First-principles data

Task: estimate the CHGNet 0.3.0 (machine-learned potential) result for NaNCO (space group R3m).
Answer: unit-cell volume (hexagonal axes) 176.0 Å³ and number of formula units Z 3

Task: estimate the DFT (r2SCAN) result for Mg2Ti2Pt3 (space group R3m).
Answer: unit-cell volume (hexagonal axes) 354.7 Å³ and number of atoms in the cell 21

Task: estimate the DFT (r2SCAN) result for CaCd<sub>2</sub>Zn<sub>3</sub> (space group Cmmm, No. 65).
Answer: unit-cell volume (Z = 2) 238.8 Å³

Q: What does DFT (r2SCAN) give for NiZn<sub>2</sub> (space group Cmmm, No. 65)?
A: The unit-cell volume (Z = 4) is 147.1 Å³.

Task: estimate the DFT (PBEsol) result for dhcp Ag.
Answer: unit-cell volume 66.67 Å³ and number of atoms in the cell 4

Q: What does DFT (PBEsol) give for NaGeSb (space group P6<sub>3</sub>mc, No. 186)?
A: The unit-cell volume (6 atoms) is 164.1 Å³ and the volume per atom is 27.35 Å³.

Q: What does DFT (PBEsol) give for MnCo3Ga2 (space group P2/m)?
A: The unit-cell volume (Z = 1) is 67.96 Å³ and the volume per atom is 11.33 Å³.

Q: What does r²SCAN+rVV10 give for Y<sub>2</sub>NiBr (space group Pnma, No. 62)?
A: The unit-cell volume is 405.9 Å³ and the number of formula units Z is 4.

Q: What does DFT (PBEsol) give for Cs2LiAsBr6 (space group P4/mmm)?
A: The unit-cell volume is 314.5 Å³, the number of formula units Z is 1 and the volume per atom is 31.45 Å³.

Q: What does EAM (force field) give for Au?
A: The unit-cell volume (4 atoms) is 67.92 Å³.

Q: What does DFT-LDA give for Zn<sub>4</sub>Se<sub>3</sub>S (space group P-43m, No. 215)?
A: The unit-cell volume (8 atoms) is 167.2 Å³.

Task: estimate the DFT (r2SCAN) result for Cs2CuCl2F4 (space group I4/mmm).
Answer: unit-cell volume (Z = 2) 374.0 Å³